Simulation summary

Within r2SCAN+rVV10, Tl₃BaInTe₃ (Fmm2) is found to have a unit cell volume (64 atoms) of 2205 Å³.
Within DFT (r2SCAN), Zr₅As₂Te₄ (C2/m) is found to have a unit cell volume (Z = 2) of 552.6 Å³.
Na₈CaIn₆TiS₁₆ (P2/m) was studied in hybrid DFT (HSE06), where its unit cell volume (Z = 1) equals 672.6 Å³.
Within DFT (r2SCAN), Mg₃WPt₁₂ (P4/mmm) is found to have a unit cell volume of 243.2 Å³, a number of atoms in the cell of 16 and a volume per atom of 15.20 Å³.
ScAsTe (Pnma) was studied in DFT (r2SCAN), where its conventional cell volume equals 270.0 Å³, its number of atoms in the cell equals 12 and its volume per atom equals 22.50 Å³.
Within DFT-LDA, SrPtSn (P4/nmm) is found to have a unit cell volume of 152.6 Å³ and a number of formula units Z of 2.
Ca2STe (R3m) was studied in DFT (PBEsol), where its unit-cell volume (hexagonal axes) equals 322.2 Å³, its number of formula units Z equals 3 and its volume per atom equals 26.85 Å³.
Mn₃Ge₂ (R3̄m) was studied in DFT (PBEsol), where its unit cell volume (hexagonal axes, Z = 6) equals 388.8 Å³.
ZrTi₂N₃ (Immm) was studied in PET-OMAD-S (machine-learned potential), where its volume of the conventional unit cell (12 atoms) equals 122.2 Å³ and its volume per atom equals 10.19 Å³.
Zr3O (R-3c) was studied in MS0, where its unit-cell volume (hexagonal axes) equals 430.8 Å³ and its number of formula units Z equals 6.
GaAlO₃ (Cm) was studied in DFT (PBE), where its cell volume equals 206.9 Å³ and its number of atoms in the cell equals 20.
rocksalt PbSe (Fm3̄m) was studied in DFT (PBE), where its unit cell volume (8 atoms) equals 240.4 Å³.
Cs2RbMgF6 (Fm-3m) was studied in DFT (r2SCAN), where its cell volume equals 798.0 Å³ and its number of formula units Z equals 4.
Ta₂Mn (P2₁/m) was studied in hybrid DFT (HSE06), where its cell volume equals 93.86 Å³, its number of formula units Z equals 2 and its volume per atom equals 15.64 Å³.
Within r2SCAN+rVV10, Tl₂Cu₂SnS₄ (Ibam) is found to have a volume of the unit cell of 805.3 Å³, a number of atoms in the cell of 36 and a volume per atom of 22.37 Å³.
Ta₅WC₂N₄ (Cm) was studied in PET-OMat-S (machine-learned potential), where its unit cell volume (Z = 2) equals 278.9 Å³.